DFT results

Task: estimate the r2SCAN meta-GGA result for Ti5Fe4Ga [P4/mmm].
Answer: density of states at the Fermi energy 0.55 per eV per atom

Q: What does r2SCAN meta-GGA give for Mg8Ga3Sn2 [Cmmm]?
A: The density of states at the Fermi energy is 0.26 per eV per atom.

Task: estimate the r2SCAN meta-GGA result for La2IrGe3 [Fmmm].
Answer: density of states at the Fermi energy 0.32 per eV per atom

Task: estimate the r2SCAN meta-GGA result for MnCu4Zn15 [P4/mmm].
Answer: density of states at the Fermi energy 0.23 per eV per atom

Task: estimate the r2SCAN meta-GGA result for Ba8Pd5Pt [I-4].
Answer: density of states at the Fermi energy 0.42 per eV per atom

Task: estimate the r2SCAN meta-GGA result for FeRuIrSi [F-43m].
Answer: density of states at the Fermi energy 0.53 per eV per atom

Q: What does r2SCAN meta-GGA give for LaUS3 [Pnma]?
A: The density of states at the Fermi energy is 0.16 per eV per atom.

Q: What does r2SCAN meta-GGA give for Y3Sc2 [C2/c]?
A: The density of states at the Fermi energy is 0.94 per eV per atom.

Task: estimate the r2SCAN meta-GGA result for Ti20Se19 [P1].
Answer: density of states at the Fermi energy 0.30 per eV per atom

Task: estimate the r2SCAN meta-GGA result for Sr2PtCu3Sb4 [P-4m2].
Answer: density of states at the Fermi energy 0.37 per eV per atom

Q: What does r2SCAN meta-GGA give for SrPt2In3 [Cmcm]?
A: The density of states at the Fermi energy is 0.36 per eV per atom.

Task: estimate the r2SCAN meta-GGA result for Sc3SbN2 [P63/mmc].
Answer: density of states at the Fermi energy 0.40 per eV per atom

Task: estimate the r2SCAN meta-GGA result for La3Ru2Zn [P4/mmm].
Answer: density of states at the Fermi energy 0.78 per eV per atom

Q: What does r2SCAN+rVV10 give for La3CTe [P21/m]?
A: The density of states at the Fermi energy is 0.51 per eV per atom.

Task: estimate the r2SCAN meta-GGA result for V2Ru2Ge [R-3m].
Answer: density of states at the Fermi energy 0.44 per eV per atom

Q: What does r2SCAN meta-GGA give for Rh3PdGa2 [Pmc21]?
A: The density of states at the Fermi energy is 0.65 per eV per atom.

Task: estimate the r2SCAN+rVV10 result for CrTi3S8 [R-3m].
Answer: density of states at the Fermi energy 0.32 per eV per atom

Task: estimate the r2SCAN meta-GGA result for Pd14CuGa [Amm2].
Answer: density of states at the Fermi energy 1.09 per eV per atom

Q: What does r2SCAN meta-GGA give for Ta2CoRh5 [Pbam]?
A: The density of states at the Fermi energy is 0.49 per eV per atom.

Q: What does r2SCAN meta-GGA give for V4WMo3 [Pmmm]?
A: The density of states at the Fermi energy is 0.65 per eV per atom.

Q: What does r2SCAN meta-GGA give for Co2FeAl [P4/mmm]?
A: The density of states at the Fermi energy is 0.21 per eV per atom.

Task: estimate the r2SCAN meta-GGA result for LaRhZn [Pnma].
Answer: density of states at the Fermi energy 0.49 per eV per atom

Q: What does r2SCAN meta-GGA give for MnAu2 [Cmcm]?
A: The density of states at the Fermi energy is 0.30 per eV per atom.

Task: estimate the r2SCAN meta-GGA result for Ba2Mg6Au3 [P-62m].
Answer: density of states at the Fermi energy 0.56 per eV per atom